First-principles data

Task: estimate the r²SCAN+rVV10 shifted to the HSE06 gap result for orthorhombic AgBr₅CdRb₂ (Cmc2₁, No. 36).
Answer: direct absorption onset at α = 1 μm⁻¹ 3.53 eV, computed optical absorption onset relative to Eg 0.40 eV, direct absorption onset at α = 10 μm⁻¹ 4.77 eV, direct-transition absorption coefficient α(589 nm) 0.00 per μm and η_max of an ideal 0.5 μm thick solar cell (direct transitions only) 1.5 %

Task: estimate the r²SCAN+rVV10 shifted to the HSE06 gap result for C7H7NO (P21/c).
Answer: direct absorption onset at α = 1 μm⁻¹ 4.03 eV, computed optical absorption onset relative to Eg 0.17 eV, direct absorption onset at α = 10 μm⁻¹ 4.52 eV, direct-transition absorption coefficient α(589 nm) 0.00 per μm and η_max of an ideal 0.5 μm thick solar cell (direct transitions only) 0.0 %

Task: estimate the r²SCAN+rVV10 shifted to the HSE06 gap result for tetragonal AuBr₄Cs₅ (I4/mmm, No. 139).
Answer: direct absorption onset at α = 1 μm⁻¹ 3.23 eV, computed optical absorption onset relative to Eg 0.00 eV, direct absorption onset at α = 10 μm⁻¹ 4.21 eV, direct-transition absorption coefficient α(589 nm) 0.00 per μm and η_max of an ideal 0.5 μm thick solar cell (direct transitions only) 2.6 %

Q: What does r²SCAN shifted to the HSE06 gap give for triclinic La₇Nb₃O₃₀W₄ (P1̄, No. 2)?
A: The direct absorption onset at α = 1 μm⁻¹ is 4.92 eV, the computed optical absorption onset relative to Eg is 0.06 eV, the direct absorption onset at α = 10 μm⁻¹ is 5.21 eV, the direct-transition absorption coefficient α(589 nm) is 0.00 per μm and the η_max of an ideal 0.5 μm thick solar cell (direct transitions only) is 0.0 %.

Q: What does r²SCAN+U+rVV10 shifted to the HSE06 gap give for Cs2MnBr4 (Pnma)?
A: The direct absorption onset at α = 1 μm⁻¹ is 5.07 eV, the computed optical absorption onset relative to Eg is 0.29 eV, the direct absorption onset at α = 10 μm⁻¹ is 5.80 eV, the direct-transition absorption coefficient α(589 nm) is 0.00 per μm and the η_max of an ideal 0.5 μm thick solar cell (direct transitions only) is 0.0 %.

Q: What does r²SCAN+U shifted to the HSE06 gap give for rhombohedral Ca₃CoO₆Sc (R3̄c, No. 167)?
A: The direct absorption onset at α = 1 μm⁻¹ is 4.81 eV, the computed optical absorption onset relative to Eg is 0.18 eV, the direct absorption onset at α = 10 μm⁻¹ is 5.05 eV, the direct-transition absorption coefficient α(589 nm) is 0.00 per μm and the η_max of an ideal 0.5 μm thick solar cell (direct transitions only) is 0.0 %.

Task: estimate the r²SCAN+rVV10 shifted to the HSE06 gap result for CsAgI2 (I4/mcm).
Answer: direct absorption onset at α = 1 μm⁻¹ 3.80 eV, computed optical absorption onset relative to Eg 0.05 eV, direct absorption onset at α = 10 μm⁻¹ 4.57 eV, direct-transition absorption coefficient α(589 nm) 0.00 per μm and η_max of an ideal 0.5 μm thick solar cell (direct transitions only) 0.3 %

Q: What does r²SCAN+U+rVV10 shifted to the HSE06 gap give for CoMnBr4 (C2/m)?
A: The direct absorption onset at α = 1 μm⁻¹ is 3.79 eV, the computed optical absorption onset relative to Eg is 0.59 eV, the direct absorption onset at α = 10 μm⁻¹ is 4.57 eV, the direct-transition absorption coefficient α(589 nm) is 0.00 per μm and the η_max of an ideal 0.5 μm thick solar cell (direct transitions only) is 0.5 %.

Task: estimate the r²SCAN+rVV10 shifted to the HSE06 gap result for monoclinic C₅H₄CaN₂O₅ (P2₁/c, No. 14).
Answer: direct absorption onset at α = 1 μm⁻¹ 3.93 eV, computed optical absorption onset relative to Eg 0.19 eV, direct absorption onset at α = 10 μm⁻¹ 4.17 eV, direct-transition absorption coefficient α(589 nm) 0.00 per μm and η_max of an ideal 0.5 μm thick solar cell (direct transitions only) 0.1 %

Task: estimate the r²SCAN shifted to the HSE06 gap result for K2Zn(SO4)2 (P21/c).
Answer: direct absorption onset at α = 1 μm⁻¹ 7.38 eV, computed optical absorption onset relative to Eg 0.70 eV, direct absorption onset at α = 10 μm⁻¹ 8.52 eV, direct-transition absorption coefficient α(589 nm) 0.00 per μm and η_max of an ideal 0.5 μm thick solar cell (direct transitions only) 0.0 %

Task: estimate the r²SCAN+U+rVV10 shifted to the HSE06 gap result for orthorhombic Ca₂Cl₆Mn (Pnnm, No. 58).
Answer: direct absorption onset at α = 1 μm⁻¹ 6.36 eV, computed optical absorption onset relative to Eg 0.82 eV, direct absorption onset at α = 10 μm⁻¹ 6.78 eV, direct-transition absorption coefficient α(589 nm) 0.00 per μm and η_max of an ideal 0.5 μm thick solar cell (direct transitions only) 0.0 %

Task: estimate the r²SCAN+rVV10 shifted to the HSE06 gap result for C15H12N4S (P-1).
Answer: direct absorption onset at α = 1 μm⁻¹ 3.34 eV, computed optical absorption onset relative to Eg 0.03 eV, direct absorption onset at α = 10 μm⁻¹ 4.16 eV, direct-transition absorption coefficient α(589 nm) 0.00 per μm and η_max of an ideal 0.5 μm thick solar cell (direct transitions only) 1.7 %